r2SCAN+U run on AlFeO6Sr2 (#123) finished: total magnetic moment = 4.13 μB/formula unit
r2SCAN+rVV10 run on Ba2IrN2Rh (#136) finished: total magnetic moment = 0.00 μB/formula unit
r²SCAN run on Nb5S2Se2 (#12) finished: total magnetic moment = 0.00 μB/formula unit
r2SCAN+rVV10 run on GeSnTe2 (#14) finished: total magnetic moment = 0.00 μB/formula unit
r2SCAN+rVV10 run on CsI5Sn2 (#140) finished: total magnetic moment = 0.00 μB/formula unit
r²SCAN run on HNi4Pd6 (#65) finished: total magnetic moment = 5.02 μB/formula unit
LDA run on CoIn (#221) finished: total magnetic moment = 0.31 μB/formula unit
r2SCAN+rVV10 run on GeO8P2Zn (#154) finished: total magnetic moment = 0.00 μB/formula unit
PBEsol run on CCsO5Pu (#194) (remark: other calculations of this phase find no net moment) finished: total magnetic moment = 3.00 μB/formula unit
r2SCAN+rVV10 run on Ag2CaI6Sr (#148) finished: total magnetic moment = 0.00 μB/formula unit
rev-vdW-DF2 run on ClIPb (#63) finished: total magnetic moment = 0.00 μB/formula unit
r²SCAN run on YHfTaO6 (Pc) finished: total magnetic moment = 0.00 μB/formula unit
AM05 run on CaCo2AsP (I4mm) finished: total magnetic moment = 1.12 μB/formula unit
r2SCAN+rVV10 run on Al2Br6DyP (#143) (remark: 4f moments left out) finished: total magnetic moment = 0.00 μB/formula unit
MS2 run on NaCl-type AsSc finished: total magnetic moment = 0.00 μB/formula unit
r²SCAN run on Eu2SnSeTe2 (Immm) (remark: another spin order may be lower) finished: total magnetic moment = 13.94 μB/formula unit
r2SCAN+rVV10 run on As3Hg4P5 (#1) finished: total magnetic moment = 0.00 μB/formula unit
r²SCAN run on orthorhombic Ho2O5Ti (remark: 4f moments left out) finished: total magnetic moment = 0.00 μB/formula unit
HSE06+D3 run on CrHf2Mn2N5 (#160) finished: total magnetic moment = 0.00 μB/formula unit
r2SCAN+U run on MgO6V3 (#1) finished: total magnetic moment = 5.0 μB/formula unit
r²SCAN run on HfO6TaV2 (#146) (remark: not the ground state) finished: total magnetic moment = 5.0 μB/formula unit
r2SCANh run on S16SrZn15 (#156) finished: total magnetic moment = 0.00 μB/formula unit
r2SCAN+D4 run on GaGe3Te (#166) finished: total magnetic moment = 0.00 μB/formula unit
r2SCAN+U run on Cu2MoO4 (#15) finished: total magnetic moment = 0.00 μB/formula unit
r²SCAN run on GdGeNi (#194) (remark: another spin order may be lower) finished: total magnetic moment = 7.35 μB/formula unit
r2SCAN+rVV10 run on scacchite (Cl2Mn) finished: total magnetic moment = 0.00 μB/formula unit
r2SCAN+rVV10 run on LiCuPtI6 (C2) finished: total magnetic moment = 0.00 μB/formula unit
r²SCAN run on CuNi3Zr4 (#25) finished: total magnetic moment = 0.37 μB/formula unit
r²SCAN run on SrMnNiGe2 (I-4m2) finished: total magnetic moment = 3.37 μB/formula unit
r²SCAN run on B4CoNi3 (#38) finished: total magnetic moment = 0.00 μB/formula unit
r2SCAN+D4 run on SbSI (C2/m) finished: total magnetic moment = 0.00 μB/formula unit
r²SCAN run on C3NTa2W2 (#35) finished: total magnetic moment = 0.00 μB/formula unit